r2SCAN run on Cd2Zr3O8 [C2/m] finished: lowest optical phonon frequency at Γ (imaginary shown as negative) = 91.00 cm⁻¹, average ε∞ = 4.153, static refractive index n(0) averaged over directions = 2.038
r²SCAN+rVV10 run on Rb2DyTmSe4 [P2/m] finished: hole mass along the a-axis = 0.50 m₀, m*h,b = 0.50 m₀, effective mass of holes along c* = 3.5 m₀